Computed values

Cs₃Te₆U₂Y (space group C2/m, monoclinic) by r2SCAN+rVV10 -> magnetization M 0.50 μB/atom
NbNi₇Pt₄ (space group P1̄, triclinic) by r2SCAN -> magnetization M 0.39 μB/atom
LaNiPt₂ (space group R3̄m, rhombohedral) by r2SCAN -> magnetization M 0.11 μB/atom
CoNiTe₂ (space group Ibam, orthorhombic) by r2SCAN+rVV10 -> magnetization M 0.00 μB/atom
GdB6O9(OH)3 (space group R3c) by r2SCAN -> magnetization M 0.32 μB/atom
cubic Laves phase Co₂Zr by r2SCAN -> magnetization M 0.68 μB/atom
LaTaO4 (space group Cmc21) by HSE06 -> magnetization M 0.00 μB/atom
C₂KO₆V (space group P1̄, triclinic) by r2SCAN+U -> magnetization M 0.00 μB/atom
IrCo2Pt (space group R-3m), (11-20) surface, 7.9 Å film by SOGGA -> magnetization M 1.14 μB/atom
CuF₄Sr (space group Cmc2₁, orthorhombic) by r2SCAN -> magnetization M 0.00 μB/atom
MnB₂ (manganese diboride) (space group P6/mmm, hexagonal) by HSE06 (remark: not the ground state) -> magnetization M 0.98 μB/atom; vs experimental value: saturation moment per atom 0.19 μB (per Mn atom, corrected for Mn3B4 impurity)
Sr3SnOS4 (space group Pnma) by r2SCAN -> magnetization M 0.00 μB/atom
Ba₄Cr₅Ge₂HfO₈Sc₂V (space group P4/mmm, tetragonal) by r2SCAN (remark: the magnetic order is undecided) -> magnetization M 0.28 μB/atom
CuO₈V₃ (space group Cm, monoclinic) by r2SCAN -> magnetization M 0.00 μB/atom
CeLi₃Se₃ (space group R3̄, rhombohedral) by r2SCAN -> magnetization M 0.00 μB/atom
AuFe₃O (space group Cmcm, orthorhombic) by r2SCAN -> magnetization M 1.92 μB/atom
Sr3NiOs2O9 (space group P-3m1) by r2SCAN+U -> magnetization M 0.00 μB/atom
AlTe (aluminum monotelluride) (space group R3̄m, rhombohedral) by vdW-DF-cx -> magnetization M 0.00 μB/atom
Nb₈PtS₂₀ (space group C2/m, monoclinic) by r2SCAN+rVV10 -> magnetization M 0.00 μB/atom
Y₄Zn₅Zr (space group P4/mmm, tetragonal) by r2SCAN -> magnetization M 0.00 μB/atom
In₄LiPt (space group I4/mcm, tetragonal) by r2SCAN+rVV10 -> magnetization M 0.00 μB/atom
RbScHf2Te6 (space group P-31m) by r2SCAN+rVV10 -> magnetization M 0.00 μB/atom
CuEuLaO₄ (space group I4mm, tetragonal) by r2SCAN -> magnetization M 0.00 μB/atom
Fe3In (space group P63/mmc), spins parallel by rev-vdW-DF2 -> magnetization M 1.66 μB/atom